First-principles data

DFT-r2SCAN predicts that MgPt₂In intermetallic (P4/mmm) has a states at Fermi level with spin-orbit coupling of 0.23 per eV per atom.
DFT-r2SCAN predicts that MgIrPdIn intermetallic (F4̄3m) has a permittivity at 633 nm (ε1) of -6.0 and a permittivity at 633 nm (ε2) of 14.
DFT-r2SCAN gives DyZnAl intermetallic (P6₃/mmc) a shear modulus of 60 GPa and a Young's modulus of 143 GPa.
r2SCAN + SOC gives FeNi₆Rh intermetallic (P6̄m2) a spin magnetisation of 1.15 T.
DFT-HSE06 predicts that rubidium platinum selenide (Rb₂PtSe₂) (Immm) has a theoretical band gap of 2.06 eV.
DFT-r2SCAN gives Fe₃Co intermetallic (Immm) a lattice constant a of 2.832 Å, a lattice constant b of 4.010 Å, a lattice constant c of 8.086 Å, a density of 8.190 g/cm³, a mean distance to the nearest neighbour of 2.444 Å and a shortest distance from Fe to its first shell of neighbours of 2.440 Å.
SevenNet-0 (machine-learned potential) predicts that Hf4NiGa (P4/mcc) (remark: without LO-TO splitting) has a highest zone-center phonon of 247 cm⁻¹.
DFT-r2SCAN gives the (001) surface of Al2IrO6 (P42/mnm) (ending in AlO2 over IrO2) a moment within spheres of topmost atoms (Ir) of 0.98 μB.
DFT-r2SCAN gives Zr₂Cr₃Mn intermetallic (C2/m) an elastic constant (C44) of 62.1 GPa, an elastic constant (C55) of 69.1 GPa, an elastic constant (C66) of 58.6 GPa, an elastic constant (C15) of -9.7 GPa, an elastic constant (C25) of 7.5 GPa and an elastic constant (C35) of -19.3 GPa.
DFT-r2SCAN gives Y₂InAl₂ intermetallic (Cmmm) a field gradient Vzz (Al) of 1.29 ×10²¹ V/m², a field gradient's asymmetry (Al) of 0.82, a quadrupole coupling size (Al) of 4.56 MHz and a highest NQR line (Al) of 1.24 MHz.
the study of adsorption in HSE06 (starting from r2SCAN+rVV10's structures) predicts that the (100) surface plane of B20 RuGe (P2₁3) has an adsorption energy of O by HSE06 of 0.86 eV, an adsorption energy of S by HSE06 of -0.95 eV and an adsorption energy of O less that of S by HSE06 of 1.817 eV.
DFT-r2SCAN gives SrAuScSe3 (Pnma) an energy above hull of 65 meV/atom, a cohesive energy of 4.39 eV/atom, a density of 6.50 g/cm³ and a formation energy with spin-orbit coupling of -1.578 eV/atom.